ordered Ga₀.₂Al₀.₈P₀.₄As₀.₆ (Imm2, orthorhombic) / PET-OMat-S (machine-learned potential) / modulus of rigidity (Hill average): 42.00 GPa / polycrystalline Young's modulus (Hill): 105.3 GPa / ν (Hill average): 0.253 / Vickers hardness (empirical model): 6.343 GPa / polycrystalline P-wave velocity: 6.083 km/s / shear sound speed (polycrystalline): 3.497 km/s
Zn6S5Te (R3) / Stillinger-Weber (force field) / modulus of rigidity (Hill average): 29.88 GPa / polycrystalline Young's modulus (Hill): 79.49 GPa / stiffness matrix element C11: 122.3 GPa / stiffness matrix element C12: 59.68 GPa / stiffness matrix element C13: 54.05 GPa / stiffness matrix element C33: 121.3 GPa
TlGaInSb₃ (Cc, monoclinic) / GGA-PBEsol / modulus of rigidity (Hill average): 19.67 GPa / polycrystalline Young's modulus (Hill): 51.15 GPa / ν (Hill average): 0.300 / polycrystalline P-wave velocity: 3.306 km/s / shear sound speed (polycrystalline): 1.767 km/s / θD^el: 182.9 K
ordered Mg₀.₂Cd₀.₈S₀.₄Se₀.₆ (R3m, rhombohedral) / PET-OMAD-S+D3(BJ) (machine-learned potential) / modulus of rigidity (Hill average): 14.34 GPa / polycrystalline Young's modulus (Hill): 39.74 GPa / stiffness matrix element C11: 82.07 GPa / stiffness matrix element C12: 48.71 GPa / stiffness matrix element C13: 43.00 GPa / stiffness matrix element C33: 88.96 GPa
VZrHfN₃ (P3m1, trigonal) / PET-OMat-S (machine-learned potential) (remark: not the ground state) / modulus of rigidity (Hill average): 131.6 GPa / polycrystalline Young's modulus (Hill): 332.2 GPa / stiffness matrix element C11: 384.4 GPa / stiffness matrix element C12: 139.7 GPa / stiffness matrix element C13: 165.3 GPa / stiffness matrix element C33: 384.6 GPa
RuMnTa₂ (P4/mmm, tetragonal) / MACE-MPA-0 (machine-learned potential) / modulus of rigidity (Hill average): 93.54 GPa / polycrystalline Young's modulus (Hill): 248.5 GPa / stiffness matrix element C11: 379.9 GPa / stiffness matrix element C12: 171.8 GPa / stiffness matrix element C13: 182.6 GPa / stiffness matrix element C33: 338.1 GPa
Ag3Sn2Sb (P4/mmm) / PET-OMat-S (machine-learned potential) / modulus of rigidity (Hill average): 6.81 GPa / polycrystalline Young's modulus (Hill): 19.67 GPa / stiffness matrix element C11: 76.70 GPa / stiffness matrix element C12: 54.76 GPa / stiffness matrix element C13: 50.97 GPa / stiffness matrix element C33: 67.70 GPa
ordered Ba₂Si₀.₅Ge₀.₅O₂Se₂ (Pm, monoclinic) / MACE-MPA-0 (machine-learned potential) / modulus of rigidity (Hill average): 17.59 GPa / polycrystalline Young's modulus (Hill): 45.27 GPa / ν (Hill average): 0.287 / polycrystalline P-wave velocity: 3.426 km/s / shear sound speed (polycrystalline): 1.873 km/s / θD^el: 214.5 K
InNb₂ (I4/mmm, tetragonal) / PET-OMAD-S (machine-learned potential) / modulus of rigidity (Hill average): 46.09 GPa / polycrystalline Young's modulus (Hill): 124.0 GPa / stiffness matrix element C11: 177.6 GPa / stiffness matrix element C12: 150.5 GPa / stiffness matrix element C13: 93.73 GPa / stiffness matrix element C33: 182.4 GPa
NiSr₂Si₃ (P6̄2m, hexagonal) / PET-OMat-S (machine-learned potential) / modulus of rigidity (Hill average): 28.39 GPa / polycrystalline Young's modulus (Hill): 72.16 GPa / stiffness matrix element C11: 79.65 GPa / stiffness matrix element C12: 32.82 GPa / stiffness matrix element C13: 29.73 GPa / stiffness matrix element C33: 141.6 GPa
Al₄Ag₅ (I4/mmm, tetragonal) / PET-OMat-S (machine-learned potential) / modulus of rigidity (Hill average): 18.09 GPa / polycrystalline Young's modulus (Hill): 50.87 GPa / stiffness matrix element C11: 114.0 GPa / stiffness matrix element C12: 82.89 GPa / stiffness matrix element C13: 77.90 GPa / stiffness matrix element C33: 107.7 GPa
GaBP₂ (P4̄m2, tetragonal) / WC / modulus of rigidity (Hill average): 80.14 GPa / polycrystalline Young's modulus (Hill): 196.2 GPa / stiffness matrix element C11: 229.8 GPa / stiffness matrix element C12: 38.16 GPa / stiffness matrix element C13: 75.84 GPa